First-principles data

Crystal & Space group & Method & Remark & Result \\
\hline
Ru3PtZn & C2/c & r2SCAN & - & unit cell volume 276.7 Å³; number of formula units Z 4; volume per atom 13.84 Å³ \\
MgO & P3m1 & AM05 & - & unit cell volume 147.1 Å³; number of atoms in the cell 12 \\
SnGeSi4 & P3m1 & GFN1-xTB (tight binding) & - & unit cell volume 143.4 Å³; number of atoms in the cell 6 \\
Ti3Fe3Si2B & P-62m & PBE & - & unit cell volume 108.6 Å³; number of formula units Z 1 \\
6H-SiC & - & LDA+SOC & - & unit cell volume (Z = 6) 122.6 Å³ \\
Ca3Fe2PbO9 & P-3m1 & HSE12s & doubtful: it relaxed to a cell whose proportions differ from the given one's by over 8% & unit cell volume (Z = 1) 179.8 Å³; volume per atom 11.99 Å³ \\
NaZnP & P4/nmm & PET-OMAD-S (machine-learned potential) & - & unit cell volume (6 atoms) 110.2 Å³; volume per atom 18.36 Å³ \\
Hf2TiSiC4 & P3m1 & WC & - & unit cell volume (8 atoms) 109.6 Å³; volume per atom 13.69 Å³ \\